Formula, Space group, Functional, Result
Y6Au2Se (yttrium gold selenide), P2_1/c, DFT-r2SCAN, N(E_F) including spin-orbit coupling 0.73 per eV per atom
Sc-Hf-Zr compound ScHf2Zr4, R-3m, DFT-r2SCAN, N(E_F) including spin-orbit coupling 0.88 per eV per atom; SOC-corrected cohesive energy 5.46 eV/atom
CeSiI, P-3m1, r2SCAN+rVV10, N(E_F) including spin-orbit coupling 0.41 per eV per atom
TlBa5I5 (thallium barium iodide), C2/m, r2SCAN+rVV10, N(E_F) including spin-orbit coupling 0.26 per eV per atom
Pu2AsON, P3m1, DFT-r2SCAN, N(E_F) including spin-orbit coupling 0.34 per eV per atom
La-Mg-Ir-Cu compound La2Mg4IrCu, Amm2, DFT-r2SCAN, N(E_F) including spin-orbit coupling 0.50 per eV per atom; SOC-corrected cohesive energy 3.44 eV/atom
Fr3RbHg2F9 (francium rubidium mercury fluoride), P-3m1, DFT-r2SCAN, N(E_F) including spin-orbit coupling 0.21 per eV per atom
HfRh4Zn2Ge, P4/mmm, DFT-r2SCAN, N(E_F) including spin-orbit coupling 0.21 per eV per atom
lead diselenide, I4/mcm, r2SCAN+rVV10, N(E_F) including spin-orbit coupling 0.02 per eV per atom
Hg2KCsSbAs, P3m1, r2SCAN+rVV10, N(E_F) including spin-orbit coupling 0.12 per eV per atom
Zr-Pd-Pt compound Zr2Pd5Pt5, C2/m, DFT-r2SCAN, N(E_F) including spin-orbit coupling 0.61 per eV per atom
Fr2EuAgBr6, Fm-3m, r2SCAN+rVV10, N(E_F) including spin-orbit coupling 0.42 per eV per atom
Mo-Os-Be compound Mo3OsBe8, P3m1, DFT-r2SCAN, N(E_F) including spin-orbit coupling 0.27 per eV per atom
Y-Au compound YAu3, Fm-3m, DFT-r2SCAN, N(E_F) including spin-orbit coupling 0.43 per eV per atom
Cu12Sb4S13 tetrahedrite, -, DFT-r2SCAN, N(E_F) including spin-orbit coupling 0.62 per eV per atom
SrPtSb2 (strontium platinum antimonide), Cmcm, r2SCAN+rVV10, N(E_F) including spin-orbit coupling 0.30 per eV per atom